Simulation summary

We ran PBEsol on Zr2SrBaO6 in No. 38 and found that its volume of the unit cell is 286.5 Å³ and its number of formula units Z is 2. When SnTi3 in No. 221 is calculated with MACE-MPA-0 (machine-learned potential), the volume of the unit cell (4 atoms) is 72.00 Å³. When PtSeTe in No. 156 is calculated with rev-vdW-DF2, the unit cell volume is 67.84 Å³, the number of atoms in the cell is 3 and the volume per atom is 22.61 Å³. We ran r2SCAN on AlTlCs2H6 in No. 225 and found that its unit cell volume (40 atoms) is 688.8 Å³. When GeF4 in No. 217 is calculated with PET-OMAD-S+D3(BJ) (machine-learned potential), the unit cell volume (Z = 2) is 157.9 Å³ and the volume per atom is 15.79 Å³. We ran r2SCAN on beta-quartz GeO2 and found that its cell volume V (Z = 3) is 147.0 Å³. We ran PBE on NiCsAs2Te7 in No. 5 and found that its unit-cell volume is 795.4 Å³ and its number of atoms in the cell is 22. When Lu5Tl4B8 in R-3m is calculated with r2SCAN+rVV10, the volume of the unit cell (hexagonal axes, 51 atoms) is 794.6 Å³. We ran r2SCAN on AlPOTe3 in No. 1 and found that its cell volume (Z = 1) is 181.0 Å³. When IrMn3 in No. 194 is calculated with LDA, the unit-cell volume (8 atoms) is 88.54 Å³ and the volume per atom is 11.07 Å³. We ran PET-OMAD-S (machine-learned potential) on TiCs2Cl3Br3 in No. 160 and found that its unit-cell volume (hexagonal axes) is 850.7 Å³, its number of formula units Z is 3 and its volume per atom is 31.51 Å³. When SrFeCO2 in P4/mmm is calculated with PBE, the cell volume V is 59.77 Å³ and the number of formula units Z is 1. When K4HCl2 in No. 166 is calculated with r2SCAN+rVV10, the unit cell volume (hexagonal axes, 21 atoms) is 703.7 Å³ and the volume per atom is 33.51 Å³. We ran SevenNet-0 (machine-learned potential) on IrMoWO9 in No. 99 and found that its cell volume (Z = 1) is 169.9 Å³ and its volume per atom is 14.16 Å³. When TiZr2TaN4 in No. 25 is calculated with PBEsol, the unit cell volume is 86.74 Å³ and the number of formula units Z is 1. We ran SevenNet-l3i5 (machine-learned potential) on Pd7Y in No. 225 and found that its unit cell volume is 531.0 Å³ and its number of formula units Z is 4.